With r2SCAN+U+rVV10, we obtain for Br8CrCsGe2 [P-3] a net spin moment of 0.25 μ_B/atom.

Calculations on C3Hf2Se2Ta2 [P-3m1] with r2SCAN+rVV10 yield a net spin moment of 0.00 μ_B/atom.